HSE gives Ba7Gd2O10 (space group R-3m) a net magnetic moment per formula unit of 0.00 μB.

r²SCAN gives ZrMnCo4Ga2 (space group R-3m) a net magnetic moment of 5.24 μB/formula unit.

r2SCAN+U+rVV10 predicts that AgVNO5 (space group Cmmm) has a net magnetic moment per formula unit of 0.00 μB.

r2SCAN+U gives triclinic NiV2O6 (remark: the magnetic order is undecided) a total magnetic moment of 2.00 μB per formula unit.

OFR2 gives BaSrPbRuO6 (space group F-43m) (remark: not the ground state) a total spin moment of 3.15 μB per formula unit.

PBE+D3 predicts that Ag2CO3 (space group C2/c) has a magnetic moment of 0.00 μB per formula unit.

GGA-PBE gives Sc2CoNiO6 (space group P4mm) (remark: another spin order may be lower) a magnetic moment of 1.2 μB/formula unit.

HSE predicts that X1-Tb2SiO5 (remark: 4f moments left out) has a net magnetic moment per formula unit of 0.00 μB.

r2SCAN+D3(BJ)-ATM predicts that Rb3TiCl6 (space group R-3) (remark: another spin order may be lower) has a total spin moment of 1.0 μB/formula unit.

GGA-PBEsol predicts that SnVN2F2 (space group Pm) (remark: another spin order may be lower) has a total spin moment of 0.99 μB/formula unit.

r²SCAN predicts that Hf3Zr5Si8O32 (space group C222) has a net magnetic moment of 0.00 μB per formula unit.

r²SCAN gives ErPt5 (space group P6/mmm) (remark: other calculations of this phase find no net moment) a total spin moment of 2.82 μB/formula unit.

r²SCAN predicts that V8Ga (space group I4/mmm) has a total magnetic moment of 0.00 μB per formula unit.

r²SCAN gives BiMn2CoO6 (space group Cmc21) (remark: another spin order may be lower) a total magnetic moment of 4.0 μB/formula unit.

HSE predicts that Ag2BeSnSe4 (space group I-4) has a magnetic moment of 0.00 μB/formula unit.

r²SCAN predicts that Cs2MgPd3F12 (space group R-3m) has a magnetic moment of 0.00 μB per formula unit.

r2SCAN+rVV10 predicts that BaS3 (space group P-421m) has a total spin moment per formula unit of 0.00 μB.

r2SCAN+D3 gives Bi2Te2BrCl (space group Pm) a magnetic moment of 0.00 μB per formula unit.

r2SCAN+rVV10 gives ZnAl2GeSb4 (space group Pmn21) a magnetic moment of 0.00 μB per formula unit.

r2SCAN+U predicts that Ba2UO4 (space group Pbam) has a net moment of 0.00 μB per formula unit.

LAK predicts that CrCoGe (space group P63/mmc) (remark: other calculations of this phase find no net moment) has a magnetic moment of 3.33 μB/formula unit.

LDA gives Pd3Fe (space group C2/m) (remark: another spin order may be lower) a total spin moment of 4.04 μB per formula unit.

rVV10 gives Ba2CuF6 (space group I4/mmm) (remark: other calculations of this phase find no net moment) a total magnetic moment of 1.00 μB per formula unit.

r²SCAN gives Fe2Co3Al (space group P-3m1) a net moment of 9.99 μB per formula unit.